Computed values

1. Hf5C4O (#166): r2SCAN meta-GGA unit cell volume (hexagonal axes, 30 atoms) 372.4 Å³
2. BiTeSe4 (P-1): r²SCAN+D3(BJ) unit cell volume (Z = 1) 165.4 Å³, volume per atom 27.57 Å³
3. W2Re2S5Te3 (P3m1): r²SCAN+D3(BJ) unit cell volume 239.6 Å³, number of formula units Z 1
4. rhombohedral Bi (#166): MACE-MPA-0 (machine-learned potential) unit cell volume (hexagonal axes) 221.8 Å³, number of atoms in the cell 6, volume per atom 36.97 Å³
5. In2BAlN4 (#8): LAK unit cell volume 189.8 Å³, number of formula units Z 2, volume per atom 11.86 Å³
6. Mn5Ni (P-62m): SevenNet-l3i5 (machine-learned potential) unit cell volume 66.07 Å³, number of formula units Z 1, volume per atom 11.01 Å³
7. Fe3Au2 (#139): r2SCAN meta-GGA unit cell volume (10 atoms) 142.8 Å³, volume per atom 14.28 Å³
8. AuB (P-3m1): SevenNet-l3i5 (machine-learned potential) unit cell volume 52.33 Å³, number of formula units Z 2
9. Mg3YScCo2 (#12): r2SCAN meta-GGA unit cell volume 568.6 Å³, number of formula units Z 4
10. MnTcO4 (#109): r²SCAN+U unit cell volume 253.4 Å³, number of atoms in the cell 24
11. NbMo2 (#164): r2SCAN meta-GGA unit cell volume 98.11 Å³, number of atoms in the cell 6
12. TiPdGe (P-62m): r2SCAN meta-GGA unit cell volume 140.2 Å³, number of atoms in the cell 9, volume per atom 15.57 Å³
13. CsLa6Ta11WO40 (#2): r2SCAN meta-GGA unit cell volume (59 atoms) 1005 Å³
14. Ba3Ir2Zn7 (#139): r2SCAN meta-GGA unit cell volume (24 atoms) 632.2 Å³
15. CsTiP2O7 (#14): r²SCAN+U unit cell volume (44 atoms) 648.6 Å³, volume per atom 14.74 Å³
16. Nb2CoB2 (#127): r2SCAN meta-GGA unit cell volume (Z = 2) 113.3 Å³